DFT results

According to GGA-PBE, Ho₃NbO₇ in Cm has a cell volume of 294.8 Å³, a number of formula units Z of 2 and a volume per atom of 13.40 Å³.
At the HSE level, In6SbAs5 in Cm shows a cell volume of 719.5 Å³ and a number of formula units Z of 2.
At the PET-OMat-S (machine-learned potential) level, TiMoN₂ in P6̄ shows a cell volume (Z = 3) of 126.9 Å³.
According to GGA-PBE, FeNiP₄ in P2₁ has a cell volume (Z = 2) of 160.3 Å³ and a volume per atom of 13.36 Å³.
According to HSE, Cd₂Hg₂ZnSe₅ in R3m has a cell volume (hexagonal axes) of 839.7 Å³, a number of atoms in the cell of 30 and a volume per atom of 27.99 Å³.
At the r2SCAN+U level, VO₂Cl in Ima2 shows a cell volume of 248.5 Å³ and a number of formula units Z of 4.
According to r²SCAN, MgCr2B6 in Immm has a cell volume of 160.9 Å³, a number of formula units Z of 2 and a volume per atom of 8.940 Å³.
At the HSE level, Ti₈Ge₁₅WO₄₈ in P1 shows a cell volume (72 atoms) of 938.9 Å³.
According to SevenNet-l3i5 (machine-learned potential), InBiO₄ in Cmmm has a cell volume of 167.7 Å³, a number of atoms in the cell of 12 and a volume per atom of 13.97 Å³.
At the r²SCAN level, Sc2ZrAl in P4/mmm shows a cell volume of 85.24 Å³ and a number of formula units Z of 1.
At the GGA-PBE level, Pt₂Ge₃ in P3̄m1 shows a cell volume of 91.93 Å³ and a number of atoms in the cell of 5.
According to r2SCAN+rVV10, Mg3In4Te9 in C2 has a cell volume of 1119 Å³ and a number of formula units Z of 2.
At the r²SCAN level, NaHfReH₆ in F4̄3m shows a cell volume of 304.2 Å³, a number of formula units Z of 4 and a volume per atom of 8.450 Å³.
At the BLYP level, CdSiP₂ in P4̄m2 shows a cell volume of 92.83 Å³, a number of formula units Z of 1 and a volume per atom of 23.21 Å³.
At the r²SCAN level, BaCa2Zn2Si2 in R-3m shows a cell volume (hexagonal axes, 21 atoms) of 510.7 Å³.
According to PET-OMAD-S (machine-learned potential), Sc2GaN3 in C2/m has a cell volume of 254.6 Å³, a number of atoms in the cell of 24 and a volume per atom of 10.61 Å³.